Q: What does PBEsol give for VAu3 (Pm-3m, No. 221) (spins up-up-down-down)?
A: The density of states within about 0.4 eV of the Fermi energy is 1.254 states/eV per atom, the largest local spin magnetic moment μ_spin is 2.426 μ_B and the energy with respect to the calculation started from parallel spins is 150.2 meV per V atom.

Task: estimate the r2SCAN result for La2AgAu (P21/m, No. 11).
Answer: per-atom electron population of the occupied La(5d) states 2.2, occupied La 5d band centre relative to EF -1.89 eV, per-atom electron population of the occupied La(4f) states 0.1, occupied La 4f band centre relative to EF -2.01 eV, per-atom electron population of the occupied Ag(4d) states 9.7 and occupied Ag 4d band centre relative to EF -5.24 eV